First-principles data

[r2SCAN + SOC] CsAlCl4 in Pnma, electrons: largest ratio of power factor to scattering time at room temperature = 2.7 ×10¹⁰ W/(m K² s), largest ratio of power factor to scattering time at 600 K = 7.5 ×10¹⁰ W/(m K² s), largest ratio of power factor to scattering time at 900 K = 13 ×10¹⁰ W/(m K² s)
[r2SCAN+rVV10] Cr4GeTe8 in F-43m: electron occupation of the 3d subshell per chromium atom = 4.9, centre of gravity of the occupied Cr 3d states with respect to the Fermi energy = -2.12 eV, electron occupation of the 4s subshell per germanium atom = 1.6, centre of gravity of the occupied Ge 4s states with respect to the Fermi energy = -9.16 eV, electron occupation of the 4p subshell per germanium atom = 2.4, electron occupation of the 5s subshell per tellurium atom = 1.8
[DFT-r2SCAN] LaNi2Pt3 in P6/mmm: elastic shear modulus = 79.1 GPa, E-modulus = 206 GPa, Poisson ratio = 0.30, crystal density = 13.8 g/cm^3, modulus of hydrostatic compression = 171 GPa, universal elastic anisotropy (AU) = 0.02
[DFT-r2SCAN] Ca₂Ni₇ in R3̄m, No. 166: ħω_p = 3.02 eV, √⟨v_F²⟩ = 2.63 ×10⁵ m/s, electrical resistivity times electron MFP = 16.6 ×10⁻¹⁶ Ω m², ωp,min = 2.29 eV, largest principal plasma frequency = 3.33 eV, ρλ product along the best axis = 14.6 ×10⁻¹⁶ Ω m²
[r2SCAN + SOC] Ru2TiGe in Fm-3m (remark: The undoped crystal's own electrons and holes change the coefficient by 10 μV/K or more up to 10¹⁹ per cm³ at 300 K, up to 10¹⁹ at 600 K and up to 10²⁰ at 900 K, and the second set's often at heavier doping and lower temperature too. Those values hang on the gap, and on giving electrons and holes the same relaxation time. HSE06 gives these bands a gap of 0.69 eV): intrinsic carrier density at room temperature = 3.5e+18 cm^-3, intrinsic carrier density at 600 K = 2e+19 cm^-3, intrinsic carrier density at 900 K = 5.7e+19 cm^-3
[DFT-HSE06] Ti₃Pt₄ in I4/mmm, No. 139, under uniaxial strain of +1.6% in the [100] direction, other dimensions fixed (remark: without LO-TO splitting): ω_max(Γ) = 281 cm⁻¹
[r2SCAN+rVV10] Ga₄BiAs₃ in Amm2, No. 38, at 600 kelvin: cubic-to-harmonic force ratio in percent at classical thermal displacements = 24, percent of heat-carrying phonon scattering due to four-phonon processes = 22, Wigner coherence term as a percentage of total κL = 2
[r2SCAN+rVV10] BaSnS₂ in Pnma, No. 62: mean atoms-in-molecules (AIM) charge on Ba = 1.49 e, mean atoms-in-molecules (AIM) charge on Sn = 0.92 e, mean atoms-in-molecules (AIM) charge on S = -1.20 e